First-principles data

Q: What does HSE06 give for a disordered solid solution of Cu2Zn0.5Mn0.5SiS4 (Pmn21)?
A: The computed energy band gap is 2.73 eV.

Q: What does HSE06 give for tetragonal PdTi3 (I4/mmm)?
A: The computed energy band gap is 0.00 eV.

Task: estimate the r2SCAN result for AlTi2C MAX phase (P63/mmc) (-3% uniaxial strain along [1-100], other dimensions held).
Answer: computed energy band gap 0.00 eV
As measured, unstrained AlTi2C (MAX phase, P63/mmc) has a band gap of 0 eV (a metal, no gap).

Task: estimate the HSE06 result for tetragonal Ta2Se8I (I422).
Answer: computed energy band gap 0.00 eV
When it is measured, the band gap is 0.26 eV (full Peierls gap, below 263 K transition, resistivity vs temperature).